r²SCAN predicts that V5Cr4Co [P4/mmm] (remark: metallic, and in good metals electrons carry most of the heat) has a bulk over shear modulus of 2.20, a longitudinal sound speed of 5.93 km/s, a transverse sound speed of 3.16 km/s, a mean sound speed of 3.53 km/s, a Debye temperature of 453 K and a minimum lattice thermal conductivity of 1.3 W/(m K).
r²SCAN gives the (110) surface of CaTiO3 [Cmcm] (ending in 2 O over O and Ca, from the bulk band edges) a surface ionization energy of 6.46 eV.